formula, symmetry, functional, result
Ta2TiGe2Si4, No. 21, DFT (PBE), unit-cell volume 271.4 Å³; number of formula units Z 2; volume per atom 15.08 Å³
Al4PAs3, No. 25, PET-OMAD-S (machine-learned potential), cell volume V 177.9 Å³; number of formula units Z 1; volume per atom 22.24 Å³
LiN, No. 71, DFT (r2SCAN), volume of the unit cell (16 atoms) 146.4 Å³
SnGeC2, P-4m2, DFT (PBEsol), unit cell volume 110.7 Å³; number of formula units Z 2
CdI2-type germanium diiodide, -, optB88-vdW, unit-cell volume 109.1 Å³; number of atoms in the cell 3
ordered Mg0.2Cd0.8Se, No. 8, TPSS, cell volume V (20 atoms) 582.5 Å³; volume per atom 29.13 Å³
trigonal selenium, No. 152, HSE06+D3, cell volume 88.68 Å³; number of atoms in the cell 3; volume per atom 29.56 Å³
Ba2Lu2AgAuSe2Te4, No. 38, DFT (PBEsol), cell volume (24 atoms) 677.8 Å³